Calculated properties

formula	space group	case	functional	remark	result
B1 O3 Sb1 Sr3	P6$_3$/mmc	strontium vacancy, crystallographic site 2b, atomic coordinates (0, 0, 0.25)	r2SCAN with HSE06 band edges	further charges may be stable	emission FWHM at 300 K for electron capture in charge state -1 0.37 eV
Co4 Pd1 Pt3	Cm	-	BEEF-vdW	-	magnetic moment 1.13 Bohr magnetons per atom